Simulation summary

Formula, Theory, Remark, Result
tetragonal Ta2Si(101) on a ζ-Fe2N-type W2C(010) substrate, r2SCAN+rVV10, -, work of separation per unit area 5.16 J m⁻²; shortest interfacial contact distance 2.17 Å; contact potential Vc -0.678 eV
CuPd(110) in contact with Sr-terminated orthorhombic perovskite-structured SrHfO3(101), r2SCAN+rVV10, this method failed a lab check: a work of adhesion's change between two substrates, interface separation energy 1.13 J m⁻²; W_adh (upper limit 2 × metal surface energy) 1.13 J m⁻²; contact angle (CA) 115 deg
orthorhombic WTe2(001) on a pyrite-type PdAs2(100) substrate, r2SCAN+rVV10, -, work of separation per unit area 0.47 J m⁻²; shortest interfacial contact distance 3.10 Å; contact potential Vc -0.44 eV
orthorhombic SiSe2(110) on a zircon-type NbBO4(110) substrate, r2SCAN+rVV10, -, work of separation per unit area 0.13 J m⁻²; shortest interfacial contact distance 3.05 Å; dipole potential step across the interface -0.35 eV
trigonal SnS2(0001) on a cubic InAs(100) substrate, r2SCAN+rVV10, -, work of separation per unit area 0.28 J m⁻²; shortest interfacial contact distance 2.90 Å; dipole potential step across the interface 0.45 eV
P63/mmc Zn(0001) on R-3m La2GeI2(0001), r2SCAN+rVV10, this method failed a lab check: work of separation, work of separation per unit area 0.313 J m⁻²
trigonal La2O3(0001) on a trigonal CaZn2P2(0001) substrate, r2SCAN+rVV10, -, work of separation per unit area 1.57 J m⁻²; shortest interfacial contact distance 2.04 Å; dipole potential step across the interface -1.75 eV
P3121 GeO2(10-10) on Pmc21 AlGaN2(100) [wurtzite (11-20)], r2SCAN+rVV10, -, work of separation per unit area 3.55 J m⁻²; shortest interfacial contact distance 1.82 Å; dipole potential step across the interface 0.932 eV
hexagonal Cr2AlC(0001) on an orthorhombic SnS(100) substrate, r2SCAN+rVV10, this method failed a lab check: work of separation, work of separation per unit area 2.45 J m⁻²
Pnma Nb2C(100) on Fm-3m ThP(100), r2SCAN+rVV10, -, work of separation per unit area 2.45 J m⁻²; shortest interfacial contact distance 2.43 Å; contact potential Vc 0.72 eV
face-centered cubic Ac(111) on a trigonal Co2AlSi2(0001) substrate, r2SCAN+rVV10, -, work of separation per unit area 3.46 J m⁻²; shortest interfacial contact distance 3.04 Å; contact potential Vc -1.98 eV
orthorhombic InBr(010) on a cubic BaO(100) substrate, r2SCAN+rVV10, -, work of separation per unit area 0.464 J m⁻²; shortest interfacial contact distance 2.26 Å; dipole potential step across the interface 1.42 eV
cubic Mo3Si(100) on a tetragonal MnF2(100) substrate, r2SCAN+rVV10, this method failed a lab check: work of separation, work of separation per unit area 1.32 J m⁻²
tetragonal BaSrTi2O6(100) [perovskite (110)] on an ilmenite-type CaSnO3(10-14) substrate, r2SCAN+rVV10, -, work of separation per unit area 1.63 J m⁻²; shortest interfacial contact distance 1.97 Å; dipole potential step across the interface -0.50 eV
cubic antiperovskite Sr3BiN(110) on a hexagonal AlN(11-20) substrate, r2SCAN+rVV10, -, work of separation per unit area 0.69 J m⁻²; shortest interfacial contact distance 2.58 Å; dipole potential step across the interface -0.96 eV
cubic CaO(100) on a half-Heusler YPtSb(100) substrate, r2SCAN+rVV10, -, work of separation per unit area 0.693 J m⁻²; shortest interfacial contact distance 2.21 Å; dipole potential step across the interface -1.39 eV
tetragonal TaAs(101) on a tetragonal ScPO4(100) substrate, r2SCAN+rVV10, this method failed a lab check: work of separation, work of separation per unit area 1.19 J m⁻²
trigonal La2O3(0001) on a tetragonal BaTiO3(100) substrate, r2SCAN+rVV10, -, work of separation per unit area 1.55 J m⁻²; shortest interfacial contact distance 1.81 Å; dipole potential step across the interface -0.898 eV
bct In(110) on a hexagonal Re(0001) substrate, r2SCAN+rVV10, -, work of separation per unit area 2.57 J m⁻²; shortest interfacial contact distance 2.81 Å; contact potential Vc -0.965 eV
α-CaF2(110) on a cubic InAs(110) substrate, r2SCAN+rVV10, -, work of separation per unit area 0.325 J m⁻²; shortest interfacial contact distance 2.18 Å; dipole potential step across the interface -1.15 eV
tetragonal HgI2(001) on a monoclinic ZrO2(110) substrate, r2SCAN+rVV10, -, work of separation per unit area 0.33 J m⁻²; shortest interfacial contact distance 3.04 Å; dipole potential step across the interface -0.13 eV
"tetragonal Mo5Si3(100) on a cubic C(100) substrate, fit 2", r2SCAN+rVV10, this method failed a lab check: work of separation, work of separation per unit area 3.74 J m⁻²
F-43m InP(111)B on Fddd RuAl2(001), r2SCAN+rVV10, -, work of separation per unit area 2.13 J m⁻²; shortest interfacial contact distance 2.47 Å; dipole potential step across the interface 1.26 eV
cubic SrPd2(111) on a rhombohedral Bi4Se3(0001) substrate, r2SCAN+rVV10, -, work of separation per unit area 1.57 J m⁻²; shortest interfacial contact distance 2.71 Å; contact potential Vc -1.58 eV
orthorhombic PbCl2(001) on a monoclinic In6S7(001) substrate, r2SCAN+rVV10, -, work of separation per unit area 0.266 J m⁻²; shortest interfacial contact distance 2.79 Å; dipole potential step across the interface -0.296 eV
tetragonal HfSiS(001) on a CuAu-I-type MnPt(001) substrate, r2SCAN+rVV10, -, work of separation per unit area 1.66 J m⁻²; shortest interfacial contact distance 2.30 Å; contact potential Vc -0.35 eV
body-centered cubic Mo(110) on a t-ZrO2(100) substrate, r2SCAN+rVV10, this method failed a lab check: work of separation, work of separation per unit area 1.96 J m⁻²
Au(001) in contact with fluorite-structured NiSi2(110), r2SCAN+rVV10, -, interface separation energy 2.47 J m⁻²; W_adh (upper limit 2 × metal surface energy) 2.47 J m⁻²; contact angle (CA) 39 deg; interface spacing 2.00 Å
tetragonal Si3Ge(112) [diamond structure (110)] on a trigonal Si3N4(10-10) substrate, r2SCAN+rVV10, -, work of separation per unit area 2.49 J m⁻²; shortest interfacial contact distance 1.73 Å; dipole potential step across the interface 0.72 eV
tetragonal WSi2(110) on an orthorhombic PdS2(001) substrate, r2SCAN+rVV10, this method failed a lab check: work of separation, work of separation per unit area 1.37 J m⁻²